First-principles data

Calculations on AlAuAg₂ (space group C2/m) with DFT (r2SCAN) yield a ΔEf of -0.14 eV atom⁻¹.
Calculations on Pd₄Rh₂W (space group C2/m) with DFT (r2SCAN) yield a ΔEf of -0.09 eV atom⁻¹.
With DFT (r2SCAN), we obtain for SrTlF₅ (space group C2/c) a ΔEf of -3.00 eV atom⁻¹.
With r²SCAN+U+rVV10, we obtain for FeYTlCl₆ (space group C2) a ΔEf of -1.81 eV atom⁻¹.
With DFT (r2SCAN), we obtain for AlGaSc₂ (space group Amm2) a ΔEf of -0.55 eV atom⁻¹.
Calculations on VTiSe₃ (space group R-3) with DFT (r2SCAN) yield a ΔEf of -1.17 eV atom⁻¹.
With DFT (r2SCAN), we obtain for Ga₃PdPt₂LaCa₂ (space group Amm2) a ΔEf of -0.91 eV atom⁻¹.
Calculations on Al₂CoPt₅Pd (space group Fmm2) with DFT (PBEsol) yield a ΔEf of -0.56 eV atom⁻¹.
With DFT (r2SCAN), we obtain for ScPbNaF₆ (space group P-31c) a ΔEf of -3.41 eV atom⁻¹.
Calculations on ZnCd₃Te₄ (space group P-43m) with HSEsol yield a ΔEf of -0.55 eV atom⁻¹.
With hybrid DFT (HSE06), we obtain for Al₃PtWTi (space group Amm2) a ΔEf of -0.55 eV atom⁻¹.
With DFT (r2SCAN), we obtain for Ga₂Ca₃O₆ (space group I4/mmm) a ΔEf of -2.68 eV atom⁻¹.
Calculations on La2Pb5Sn3 (space group P4/mmm) with DFT (r2SCAN) yield a ΔEf of -0.43 eV atom⁻¹.
With DFT (r2SCAN), we obtain for Rh₃Te₈ (space group P2₁2₁2) a ΔEf of -0.38 eV atom⁻¹.
With DFT (r2SCAN), we obtain for NiCoTiHf (space group F-43m) a ΔEf of -0.34 eV atom⁻¹.
With DFT (r2SCAN), we obtain for Bi₂Pd₃As₂ (space group P2₁/c) a ΔEf of -0.23 eV atom⁻¹.